Simulation summary

r²SCAN+rVV10 gives C<sub>12</sub>H<sub>12</sub>Fe<sub>2</sub>O<sub>8</sub>S<sub>2</sub> (P-1, #2) a distance between the nearest hydrogen and carbon atoms of 1.09 Å, a distance between the nearest carbon and oxygen atoms of 1.14 Å, a distance between the nearest iron and carbon atoms of 1.76 Å and a distance between the nearest carbon and sulfur atoms of 1.83 Å.
r²SCAN predicts that Li2Ag2TiS4 (I-42m) has an electron effective mass m* of 2.30 m_0.
r²SCAN predicts that CdV<sub>2</sub>O<sub>6</sub> (C2/m, #12) has a centroid of the Cd-projected phonon DOS of 121 cm-1, a centroid of the V-projected phonon DOS of 391 cm-1 and a centroid of the O-projected phonon DOS of 436 cm-1.
DFT-LDA gives MnPt<sub>7</sub>Si<sub>2</sub> (I4/mmm, #139) a cell volume per atom of 14.7 Å³/atom.
r²SCAN gives NiRh5Pt6 (Immm) a nickel 3d density of states at the Fermi energy per eV per nickel atom of 1.41, a rhodium 4d density of states at the Fermi energy per eV per rhodium atom of 1.58 and a platinum 5d density of states at the Fermi energy per eV per platinum atom of 1.00.
r²SCAN gives Hf<sub>3</sub>In<sub>4</sub> (P4/mbm, #127) a free-carrier plasma energy without interband screening of 2.26 eV, a lowest principal unscreened plasma frequency of 2.05 eV, a lowest plasmon excitation energy of 13.80 eV, a solar absorptance at zero transmittance of 41 %, a T<sub>vis</sub> of a 10 nm film of 16 % and a width of the photon-energy range with hyperbolic dispersion of 0.00 eV.
r²SCAN predicts that Br diffusing interstitially in wurtzite ZnO (charge state -1) has a 3D migration barrier of 0.95 eV.
r²SCAN with HSE06 band edges gives a Nb dopant on a U site in δ-UO<sub>3</sub> (remark: further charges may be stable; The perfect crystal gains by a distortion that a defect or a carrier set off in another calculation, so it is probably unstable at 0 K, and these numbers are for the undistorted form) a (2+/-) charge transition level above the VBM of 1.04 eV and a (2+/-) charge transition level below the CBM of 2.20 eV.
r²SCAN+rVV10 shifted to the HSE06 gap gives Rb<sub>4</sub>PdP<sub>2</sub>Se<sub>8</sub> (P-1, #2) a calculated E<sub>onset</sub> − E<sub>g</sub> of 0.22 eV, a photon energy at which the direct absorption coefficient reaches 10 μm⁻¹ of 3.28 eV, a direct absorption coefficient at 589 nm of 0.00 per μm and an ideal solar cell efficiency η (thickness L = 0.5 μm, direct absorption) of 11.7 %.
HSE predicts that interstitial N in amorphous Ga2O3 (mean over sites) (remark: this method failed its lab check; a learned potential made the glass) has a (0/3-) charge transition level above the VBM of 2.86 eV, a (0/3-) charge transition level below the CBM of 0.88 eV, a (+/3-) charge transition level above the VBM of 2.71 eV and a (+/3-) charge transition level below the CBM of 1.04 eV.
r²SCAN predicts that La2Ir3PtSn4 (P-4m2) has a plasma energy ħω_p of 3.49 eV, an RMS Fermi velocity of 4.52 ×10⁵ m/s, a ρ<sub>0</sub> × λ of 19.3 ×10⁻¹⁶ Ω m², a ħω_p,min of 1.62 eV, a maximum Drude plasma frequency of 4.12 eV and a product of bulk resistivity and mean free path (ρ<sub>0λ</sub>) along the optimal axis of 14.1 ×10⁻¹⁶ Ω m².
TPSSh predicts that H<sub>8</sub>Co<sub>3</sub>P<sub>2</sub>O<sub>12</sub> (P2<sub>1</sub>/c, #14) has a magnetic moment of 0.36 Bohr magnetons per atom.